{"compound": "trigonal SrPbV2O8", "space_group": "P-3", "method": "r2SCAN", "cell volume V [Å³]": 187.8, "number of formula units Z": 1, "volume per atom [Å³]": 15.65}
{"compound": "LuOI", "space_group": "P4/nmm", "method": "optB86b-vdW", "cell volume V (6 atoms) [Å³]": 135.9}
{"compound": "rhombohedral V2CAl", "space_group": "R-3m", "method": "SevenNet-0 (machine-learned potential)", "cell volume V (hexagonal axes) [Å³]": 145.6, "number of atoms in the cell": 12}
{"compound": "Y4InTe2S", "space_group": "I4/mmm", "method": "PBEsol", "cell volume V (Z = 2) [Å³]": 423.1}
{"compound": "In2AlN3", "space_group": "I-4m2", "method": "vdW-DF-cx", "cell volume V (12 atoms) [Å³]": 167.3}
{"compound": "orthorhombic MgCd2ZnSTe3", "space_group": "Amm2", "method": "r2SCAN", "cell volume V [Å³]": 488.0, "number of atoms in the cell": 16}
{"compound": "SiS2", "space_group": "Pnnm", "method": "PET-OMat-S (machine-learned potential)", "cell volume V [Å³]": 105.4, "number of atoms in the cell": 6}
{"compound": "orthorhombic ZrCrSi4C6", "space_group": "Pmm2", "method": "PBEsol", "cell volume V (12 atoms) [Å³]": 134.3}
{"compound": "AgSbP2S6", "space_group": "P-31c", "method": "r2SCAN+rVV10", "cell volume V [Å³]": 452.0, "number of formula units Z": 2}
{"compound": "rhombohedral MgZnTe2", "space_group": "R-3m", "method": "PET-MAD-S 1.6 (machine-learned potential)", "cell volume V (hexagonal axes) [Å³]": 302.1, "number of formula units Z": 3, "volume per atom [Å³]": 25.18}
{"compound": "Co3Ag2Cu", "space_group": "P3m1", "method": "EAM (force field)", "cell volume V (Z = 2) [Å³]": 161.8}
{"compound": "orthorhombic Re3MoO12", "space_group": "Pmmm", "method": "r2SCAN", "cell volume V (Z = 1) [Å³]": 214.5}
{"compound": "Hf2GeO6", "space_group": "P-3m1", "method": "PBEsol", "cell volume V [Å³]": 90.80, "number of atoms in the cell": 9}
{"compound": "tetragonal HfWCo2", "space_group": "P4/mmm", "method": "PBEsol", "cell volume V (Z = 1) [Å³]": 54.84}
{"compound": "monoclinic Ca4Fe2Ti2O11", "space_group": "Cc", "method": "r2SCAN+U", "cell volume V (76 atoms) [Å³]": 902.9}
{"compound": "SrCdSn", "space_group": "P63mc", "method": "HSE06", "cell volume V [Å³]": 175.8, "number of formula units Z": 2}